Within Boltzmann equation in the hybrid HSE06, MgPt₃O₆ (space group Cmmm) is found to have a share of the lattice thermal conductivity that is tunnelling between modes at 300 K by the Boltzmann equation in HSE06 of 0.57 %, a ratio of the best direction's lattice thermal conductivity to the worst's at 300 K by the Boltzmann equation in HSE06 of 1.88, a lattice thermal conductivity in its worst direction at 300 K by the Boltzmann equation in HSE06 of 23.59 W/(m K), a mean width of the phonons, as a share of their frequency, in HSE06 at 300 K of 0.9 % and a mean lattice thermal conductivity in HSE06 at 300 K of 33.83 W/(m K).

X1-Gd₂SiO₅ was studied in Boltzmann equation in the hybrid HSE06, where its share of the lattice thermal conductivity that is tunnelling between modes at 300 K by the Boltzmann equation in HSE06 equals 27.08 % and its mean width of the phonons, as a share of their frequency, at 300 K by the Boltzmann equation in HSE06 equals 4.08 %.